First-principles data

1. bavsiite (BaVSi2O7), (101) facet, terminated by O over O and V, from the bulk band edges: r2SCAN+U surface ionization energy 6.59 eV
2. LaAgZn2 in Pnma: r²SCAN shortest Zn–Zn distance 2.62 Å, nearest-neighbour bond length d(Ag–Zn) 2.70 Å, nearest-neighbour bond length d(La–Zn) 3.09 Å
3. RbNdO2(10-14) (R-3m)/GaAs(110) (F-43m): r2SCAN+rVV10 with HSE06 band edges (remark: 4f levels left out) hole barrier from RbNdO2 into GaAs -1.88 eV, electron barrier from GaAs into RbNdO2 1.60 eV
4. B4P3Sb in I-42m: DD-r2SCANH computed energy gap 1.65 eV
5. Fe11Ti4O20 in C2/c: r2SCAN+U crystal density 4.81 g/cc, energy above the lowest-energy combination of other phases 10 meV atom⁻¹
6. HfZrO4 in Pc, Al on Hf's site next to Sc on Hf's site, an ordered alloy: HSE (remark: the host may rearrange around Al_Hf–Sc_Hf(+1); the host may rearrange around Al_Hf(+1); the host may rearrange around Sc_Hf(+1)) association energy for Fermi level at the host's own trapped hole's level (energy released on pairing) 1.31 eV
7. CaZnGa in P6_3/mmc, P = 0.5 GPa: PBEsol+D3(BJ) near-Fermi-level density of states (DOS, window half-width ≈ 0.2 eV) 0.346 states/eV per atom
8. C22H26CdCl2N6O12 in P-1: HSE computed energy gap 3.37 eV
9. SrAlGeF in P3m1: a fit to the RPA's screening (on r2SCAN's bands) range-separation parameter μ 1.18 Å⁻¹
10. Ba3GeO5 in R3m: r²SCAN computed lowest direct bandgap 3.16 eV
11. HT-TiPtGe, hole transport: r2SCAN+SOC (remark: The undoped crystal's own electrons and holes change the coefficient by 10 μV/K or more up to 10²⁰ per cm³ at 300 K, up to 10²¹ at 600 K and up to 10²¹ at 900 K, and the second set's often at heavier doping and lower temperature too. Those values hang on the overlap, and on giving electrons and holes the same relaxation time. HSE06 gives these bands no gap) thermopower at 900 K for a doping level of 1e+18 cm⁻³ 12 μV/K, thermopower at 900 K for a doping level of 1e+19 cm⁻³ 12 μV/K, thermopower at 900 K for a doping level of 1e+20 cm⁻³ 18 μV/K, thermopower at 900 K for a doping level of 1e+21 cm⁻³ 59 μV/K
12. LiCr2TaO6 in R3: r2SCAN+U ΔE_hull 68 meV atom⁻¹, crystal density 6.29 g/cc, E_form (SOC) -2.636 eV per atom
13. ordered GeSe0.5S0.5 in R3m: r2SCAN and r2SCAN+rVV10 (remark: signs depend on the cell's orientation) linear electro-optic coefficient r33 8.77 pm/V, linear electro-optic coefficient r51 2.12 pm/V, linear electro-optic coefficient r22 -1.37 pm/V, linear electro-optic coefficient r13 0.72 pm/V
14. Sr3P3N7 in P2/c, n-type carriers: HSE06+SOC thermopower at 900 K for a doping level of 1e+18 cm⁻³ -763 μV/K, thermopower at 900 K for a doping level of 1e+19 cm⁻³ -565 μV/K, thermopower at 900 K for a doping level of 1e+20 cm⁻³ -366 μV/K, thermopower at 900 K for a doping level of 1e+21 cm⁻³ -169 μV/K
15. InGa2B2As5 in Imm2: r2SCAN+D3(BJ)-ATM hole conductivity effective mass (directional harmonic mean) 0.142 m_e, mixing enthalpy with respect to Imm2 InGa4As5 and Imm2 InB4As5 68.21 meV atom⁻¹
16. Cu2MnSiS3Se in Cm, P = 7.5 GPa: DFT-LDA computed energy gap 0.31 eV